crystal, symmetry, system, theory, remark, result
ZnIn₂SnP₄, No. 121, -, DFT-LDA, -, lowest optical phonon at the zone centre (negative if imaginary) 72.58 cm⁻¹
Ag (110)/BaMgF₄ (010) interface, -, -, r2SCAN+rVV10, this method failed a lab check: work of separation, work of separation 0.506 J/m²
PbCu₂MnCl₈, No. 2, -, r2SCAN+U+rVV10, -, "sizes of spin moments (with spin-orbit coupling, Cu) 0.38 μB; sizes of spin moments (with spin-orbit coupling, Mn) 3.91 μB; net spin moment (with spin-orbit coupling) 3.00 μB per formula unit"
LiBeSb, No. 186, -, HSE06 with spin–orbit coupling, -, undoped Seebeck coefficient (900 K) -50 μV/K
BiGaO₃, No. 26, -, r²SCAN, -, energy above competing phases 42 meV/atom
CsNb₄Br₁₁, No. 51, "O_Br center, 4j, frac. coords. 0.09 0.5 0.22", r2SCAN+rVV10 with HSE06 band edges, -, relaxation energy (hole capture at charge -1) 0.31 eV; mean phonon energy (hole capture at charge -1) 24 meV; lower bound on the Huang Rhys factor (hole capture at charge -1) 12.8
CaBi₂F₁₂, No. 2, -, r2SCAN and r2SCAN+rVV10, -, static dielectric constant 5.9
fluorite-type CoSi2, Fm-3m, -, r²SCAN, -, mean linear thermal expansion (1000 K) 9.8 ppm/K; mean linear thermal expansion (1300 K) 10.0 ppm/K
Ga₂Se₂Te, No. 71, -, GGA-PBEsol, -, lowest optical phonon at the zone centre (negative if imaginary) -99.88 cm⁻¹
Sr₃RhCu, No. 11, -, r²SCAN, -, colour CIELAB (L*) 77; colour CIELAB (a*) -1; colour CIELAB (b*) 2; colour CIELAB (C*) 2
PZT 50/50, No. 160, "Moᵢ center, optimal growth conditions for forming the defect", r2SCAN with HSE06 band edges, further charges may be stable, formation energy with Fermi level in mid gap 3.90 eV
Pt₂AgIn₄, No. 166, -, r²SCAN, "metallic, and in good metals electrons carry most of the heat", bulk over shear modulus 4.20; longitudinal sound speed 3.26 km/s; transverse sound speed 1.39 km/s; mean sound speed 1.57 km/s; Debye temperature 166 K; minimum lattice thermal conductivity 0.43 W/(m K)
RbMgRhF6, Imma, -, r²SCAN, -, distance to the next valence band 0.03 eV
Zr₃ZnAl₂, No. 123, -, r²SCAN, -, volume 18.9 Å³ per atom
SrYAuSe₃, No. 11, -, r2SCAN with spin–orbit coupling, -, valence spin splitting 0.00 meV; valence spin splitting coefficient α 0.00 eV Å; conduction spin splitting 0.00 meV; conduction spin splitting coefficient α 0.00 eV Å
beryllium hypophosphite, No. 92, hole self-trapping, r2SCAN+rVV10, -, trapping energy 1.41 eV; level above valence band 4.51 eV; distortion energy 3.10 eV; hopping barrier 1.26 eV